{"formula": "rhombohedral Pb2TeBr2", "sg": "No. 166", "xc": "rVV10", "conventional cell volume (hexagonal axes) [Å³]": 534.0, "number of formula units Z": 3, "volume per atom [Å³]": 35.60}
{"formula": "monoclinic Pr(HF)(BF4)2F", "sg": "No. 11", "xc": "r2SCAN meta-GGA", "conventional cell volume (Z = 2) [Å³]": 343.8}
{"formula": "tetragonal ZnPd3", "sg": "No. 139", "xc": "DFT (PBEsol)", "conventional cell volume (Z = 2) [Å³]": 113.8}
{"formula": "tetragonal ScAlN2", "sg": "No. 123", "xc": "DFT (PBE)", "conventional cell volume (4 atoms) [Å³]": 40.66, "volume per atom [Å³]": 10.16}
{"formula": "tetragonal LaRh2AsP", "sg": "No. 107", "xc": "MS1", "conventional cell volume [Å³]": 181.0, "number of formula units Z": 2}
{"formula": "MgY4ScRh2", "sg": "R-3m", "xc": "DFT (PBE)", "conventional cell volume (hexagonal axes) [Å³]": 561.1, "number of formula units Z": 3}
{"formula": "monoclinic Y4PTeS2", "sg": "No. 10", "xc": "r2SCAN meta-GGA", "conventional cell volume (Z = 1) [Å³]": 189.0}
{"formula": "trigonal Ge2InGaTe5", "sg": "No. 156", "xc": "DFT-LDA", "conventional cell volume (9 atoms) [Å³]": 242.1}
{"formula": "MoGeSi", "sg": "I4mm", "xc": "DFT-LDA", "conventional cell volume (6 atoms) [Å³]": 82.78}
{"formula": "orthorhombic MoSe3", "sg": "No. 63", "xc": "rVV10", "conventional cell volume [Å³]": 407.1, "number of formula units Z": 4}
{"formula": "trigonal ScIn3Al2N6", "sg": "No. 156", "xc": "PET-OMAD-S (machine-learned potential)", "conventional cell volume [Å³]": 162.8, "number of atoms in the cell": 12, "volume per atom [Å³]": 13.57}
{"formula": "tetragonal MgCdHg2Te4", "sg": "No. 99", "xc": "PET-OMat-S (machine-learned potential)", "conventional cell volume [Å³]": 231.0, "number of atoms in the cell": 8}